Q: What does r²SCAN+SOC give for trigonal Ag<sub>2</sub>CuAl<sub>9</sub> (P-3m1)?
A: The unit cell volume is 190.8 Å³, the number of atoms in the cell is 12 and the volume per atom is 15.90 Å³.